At the hybrid DFT (HSE06) level, the Sn_Si defect in melt-quenched amorphous Si36.36O45.45N18.18 (remark: this method missed its lab check in oxides; a learned potential made the glass; HSE06 spreads holes too much in silica; often inside a band) shows a trap level σ over sites (vertical transition -1 → -2, energies from E_v) of 0.69 eV.
At the DFT (r2SCAN) level, LaCm4N5 (I4) shows a ΔH_f (incl. SOC) of -1.550 eV per atom and a Fermi-level DOS including spin-orbit effects of 0.04 per eV per atom.
According to r²SCAN+U, Ti11O18 (P1) has a bulk modulus of 172 GPa.
According to HISS, Ti3Cu4 (I4/mmm) (+1% uniaxial strain along [001], other dimensions held) has a calculated band gap E_g of 0.00 eV.
At the r²SCAN shifted to the HSE06 gap level, potassium barium hexanitrocuprate(II) (K2BaCu(NO2)6) (Fmmm) shows a refractive index n (λ → ∞) of 1.66, a clamped-ion dielectric permittivity ε(∞) of 2.76, a n(589 nm) of 1.70, a static electronic birefringence of 0.071, a birefringence (λ = 589 nm) of 0.086 and an absorption threshold for vertical transitions at α = 1 μm⁻¹ of 2.77 eV.
At the r²SCAN+U level, Sr6YFeB6O18 (R-3) (T = 300 K) shows a 3rd-order/2nd-order force ratio in percent for thermal displacements with classical statistics of 13, a four-phonon percentage of the total scattering rate of heat-carrying phonons of 9 and a percentage of lattice thermal conductivity from wave-like tunnelling of 22.
According to DFT (r2SCAN), cesium perbromate (CsBrO4) (I4_1/amd) has a principal EFG component V_zz at the Cs site of 0.66 ×10²¹ V/m², an EFG asymmetry parameter η at the Cs site of 0.00, a Cs quadrupolar coupling magnitude of 0.055 MHz, a frequency of the uppermost Cs NQR line of 0.012 MHz, a principal EFG component V_zz at the Br site of -0.62 ×10²¹ V/m² and an EFG asymmetry parameter η at the Br site of 0.00.
At the DFT (r2SCAN) level, AgNi2Sr6 (Immm) shows a net spin moment of 0.14 Bohr magnetons per atom.
At the vdW-DF2 level, ZnN6 (C2) (at 2 GPa) shows a calculated E_g^dir of 3.237 eV.
According to DFT (r2SCAN), Al2NiSc (P4/mmm) (remark: doubtful: it includes the strain energy of another functional's geometry) has a ScAl–NiAl mixing energy (Pm-3m endmembers as reference) of 157.6 meV/atom.
At the DFT (r2SCAN) level, Cu2YAs2O4Te2 (C2/m) shows a L* (CIELAB colour) of 64, an a* of -4, a CIELAB b* of -3 and a C*_ab of 5.
At the DFT (r2SCAN) level, NiZrB2O6 (R-3) (temperature: 300) shows a four-phonon scattering fraction for heat-carrying modes at 300 K from the Boltzmann transport equation with r2SCAN of 3.4 %, a cutoff MFP giving half of the total lattice thermal conductivity at 300 K by the BTE with the r2SCAN meta-GGA of 38.1 nm and a phonon thermal conductivity divided by linear expansion coefficient at 300 K from r2SCAN of 1.59 MW/m.
At the r²SCAN+rVV10 level, BaSe (100) with an Ag (100) overlayer shows a shortest film–substrate distance of 3.03 Å and a potential step due to the interface dipole of 1.57 eV.
According to r²SCAN+rVV10, ZrSnF6 (P2/c) has a high-frequency edge of the phonon DOS of 590 1/cm, a maximum longitudinal phonon frequency at the Gamma point of 590 1/cm, a phonon band center of 259 1/cm, a T_D derived from the average phonon frequency of 497 K, a largest phonon band gap of 0 1/cm and a zero-point vibrational energy (ZPVE) of 48.2 meV/atom.
At the r²SCAN+rVV10 level, IrF3 (0001) with a rhombohedral Al2O3 (0001) overlayer shows a work of separation per unit area of 2.67 J/m², a shortest film–substrate distance of 1.84 Å and a potential step due to the interface dipole of -0.957 eV.
According to BEEF-vdW, Cd4RbP2As (R-3m) ((0001) biaxial strain, ε_∥ = +1.5%, ε_⊥ = 0) (remark: without LO-TO splitting) has a highest phonon wavenumber at q = 0 (without LO–TO splitting) of 250 1/cm.
According to DFT (PBEsol), BiSnNiSb (Pm) (superlattice with a 1 + 1 repeat) has a reflectance (589 nm) of 54.26 %, a n(589 nm) of 2.610, an optical constant k at λ = 589 nm of 3.129, a n(193 nm) of 0.868 and an optical constant k at λ = 193 nm of 1.871.
According to DFT (r2SCAN), In4RhCa (Pmma) has an average volume per atom of 23.0 Å3/atom.
According to BLYP, ordered Mg0.5Hg0.5Te (P-4m2) (under biaxial strain of -0.5% in the (001) plane) has an average volume per atom of 37.7 Å3/atom.
According to r²SCAN+rVV10 with HSE06 band edges, R-3m YOF(0001) on I4/mmm BaO2(001) has a valence band offset ΔE_v (positive if lower in BaO2) of -2.12 eV and a conduction band offset ΔE_c (positive if lower in BaO2) of 0.678 eV.
At the r²SCAN+U level, NiRb3F7 (P4/mbm) shows an electron effective mass m* of 33.00 m_0.
According to r²SCAN+rVV10 shifted to the HSE06 gap, PaHgK2I6 (R3) has an absorption threshold for vertical transitions at α = 1 μm⁻¹ of 4.22 eV, a calculated offset of the absorption onset above the band gap of 1.12 eV, an absorption threshold for vertical transitions at α = 10 μm⁻¹ of 4.29 eV, a direct contribution to the absorption coefficient at 589 nm of 0.00 per μm and a maximum theoretical PV efficiency for a 0.5-micrometer-thick absorber (direct absorption only) of 0.1 %.
At the DFT (r2SCAN) level, GaPtYCa (Amm2) shows a second-order elastic constant C11 of 107 GPa, a second-order elastic constant C12 of 70.6 GPa, a second-order elastic constant C13 of 59.6 GPa, a second-order elastic constant C22 of 84.9 GPa, a second-order elastic constant C23 of 46.1 GPa and a second-order elastic constant C33 of 79.9 GPa.
At the r²SCAN+rVV10 level, Sr4SbNTe (Cmcm) shows a principal EFG component V_zz at the Sb site of -7.06 ×10²¹ V/m², an EFG asymmetry parameter η at the Sb site of 0.12, a Sb quadrupolar coupling magnitude of 92.6 MHz, a frequency of the uppermost Sb NQR line of 27.7 MHz, a principal EFG component V_zz at the N site of 2.13 ×10²¹ V/m² and an EFG asymmetry parameter η at the N site of 0.05.